Calculated properties

According to HSE06, Ni2Al (I4/mmm) (in the unit cell of Pt2Al) has a D(E) averaged from about 0.2 eV below to about 0.2 eV above EF of 0.366 states/eV per atom and a ⟨vF⟩ of 6.475 10⁵ m/s.

At the HISS level, Ti2Se3 (R-3m) (under uniaxial strain of +2% in the [11-20] direction) shows a D(E) averaged from about 0.2 eV below to about 0.2 eV above EF of 0.401 states/eV per atom.

At the LAK level, YTiMoIr2 (I-4m2) shows a D(E) averaged from about 0.2 eV below to about 0.2 eV above EF of 0.639 states/eV per atom.

At the r2SCAN+SOC level, PdPt2Sb2 (R-3m) (uniaxially strained by +2% along [1-100], zero transverse strain) shows a D(E) averaged from about 0.2 eV below to about 0.2 eV above EF of 0.372 states/eV per atom.

According to PBEsol, a (100) film of La2AgSn2 (about 8 Å thick (on the ordered crystal's own axes)) has a D(E) averaged from about 0.2 eV below to about 0.2 eV above EF of 0.793 states/eV per atom.

According to GAM, NdAlSi2 (P-3m1) (biaxially strained by +0.8% in the (0001) plane) has a D(E) averaged from about 0.2 eV below to about 0.2 eV above EF of 2.246 states/eV per atom, a spin polarisation near the Fermi level of 88.15 %, a largest atomic spin magnetic moment of 3.507 μ_B, an elastic strain energy of 1.215 meV per atom and an average in-plane stress (σxx + σyy)/2 (tensile > 0) of 1.450 GPa.

At the HSE12 level, PdIn2 (I4/mcm) (remark: doubtful) shows a D(E) averaged from about 0.2 eV below to about 0.2 eV above EF of 0.306 states/eV per atom.

At the LDA level, Hf2Zr2CN3 (Pmmm) shows a D(E) averaged from about 0.2 eV below to about 0.2 eV above EF of 0.299 states/eV per atom.

According to r2SCAN, Zr2Ge (P4/nmm) has a D(E) averaged from about 0.2 eV below to about 0.2 eV above EF of 0.635 states/eV per atom, a polycrystalline shear modulus in the Voigt-Reuss-Hill approximation of 60.90 GPa, a modulus of elasticity (Hill average) of 156.3 GPa, a C11 of 162.8 GPa, a C12 of 105.8 GPa and a C13 of 70.64 GPa.

At the TM level, Ta3Pt2 (I4/mmm) shows a D(E) averaged from about 0.2 eV below to about 0.2 eV above EF of 0.715 states/eV per atom.

According to EV93, Al2Co7Ni (P3m1) (under an applied pressure of 20 GPa) has a D(E) averaged from about 0.2 eV below to about 0.2 eV above EF of 0.947 states/eV per atom, a spin polarisation near the Fermi level of -44.52 % and a largest atomic spin magnetic moment of 1.648 μ_B.

At the rev-vdW-DF2 level, the (10-10) surface plane of scandium monosulfide (ScS) (P63/mmc) (6.1 Å thick film) shows a D(E) averaged from about 0.2 eV below to about 0.2 eV above EF of 0.555 states/eV per atom.

According to r2SCAN, Fe3Ir2Ni5 (P3m1) (under uniaxial strain of +1.5% in the [0001] direction) has a D(E) averaged from about 0.2 eV below to about 0.2 eV above EF of 1.089 states/eV per atom, a spin polarisation near the Fermi level of -50.43 % and a largest atomic spin magnetic moment of 2.860 μ_B.

According to r2SCAN+rVV10, Fe2Co3Ge (P-3m1) (under uniaxial strain of -1% in the [0001] direction) has a D(E) averaged from about 0.2 eV below to about 0.2 eV above EF of 0.241 states/eV per atom, a spin polarisation near the Fermi level of 21.65 %, a largest atomic spin magnetic moment of 3.138 μ_B, an elastic strain energy of 1.374 meV per atom and a uniaxial stress (+ tensile, − compressive) of -3.751 GPa.

At the LDA level, ZrZn2 (P-62m) (remark: doubtful: the average over energy may be far from the value at the Fermi level itself, and can even change the other way) shows a D(E) averaged from about 0.2 eV below to about 0.2 eV above EF of 0.393 states/eV per atom.

According to rSCAN, YScAu2Ge2 (P3m1) (remark: doubtful: the average over energy may be far from the value at the Fermi level itself, and can even change the other way) has a D(E) averaged from about 0.2 eV below to about 0.2 eV above EF of 0.318 states/eV per atom.